First-principles data

Compound; Space group; Method; Result
CdIn3GeN5; P21, monoclinic; r²SCAN; conventional cell volume (40 atoms) 583.2 Å³
BaPbTi2O6; Imm2; r²SCAN; "conventional cell volume 256.7 Å³; number of formula units Z 2"
Be2Sn2SbP3; C2, monoclinic; r²SCAN+rVV10; "conventional cell volume 344.8 Å³; number of formula units Z 2; volume per atom 21.55 Å³"
La2In3AgS8; Imm2, orthorhombic; GGA-PBEsol; "conventional cell volume 703.1 Å³; number of formula units Z 2"
palladium; -; r²SCAN; "conventional cell volume 59.93 Å³; number of atoms in the cell 4"
NbSBr; P21/m, monoclinic; r²SCAN+rVV10; conventional cell volume (Z = 2) 132.3 Å³
Ba3NP; P63/mmc, hexagonal; GGA-PBEsol; "conventional cell volume 281.9 Å³; number of atoms in the cell 10"
ordered CdS0.8Te0.2; I-4m2, tetragonal; Stillinger-Weber (force field); conventional cell volume (20 atoms) 529.4 Å³
InGaIrO6; P-31c; r²SCAN; "conventional cell volume 203.4 Å³; number of atoms in the cell 18"
Cu3AsSe4; Pmn21, orthorhombic; GGA-PBEsol; "conventional cell volume 334.5 Å³; number of formula units Z 2; volume per atom 20.91 Å³"
Y5Ag2In4; Pbam; r²SCAN; conventional cell volume (22 atoms) 553.7 Å³
Hf15NbC8N8; P1; r²SCAN; conventional cell volume (32 atoms) 384.0 Å³
IrPd; P4/mmm; N12; "conventional cell volume (2 atoms) 28.73 Å³; volume per atom 14.37 Å³"
cubic antiperovskite Ca3NSb; -; PET-OMAD-S (machine-learned potential); "conventional cell volume 110.7 Å³; number of atoms in the cell 5; volume per atom 22.14 Å³"
C8H12N6NiO6; P21/c, monoclinic; r²SCAN+rVV10; "conventional cell volume 638.9 Å³; number of atoms in the cell 66"
ordered Ta1.25Nb0.75MnIn; I4mm, tetragonal; MACE-MPA-0 (machine-learned potential); "conventional cell volume 545.9 Å³; number of atoms in the cell 32"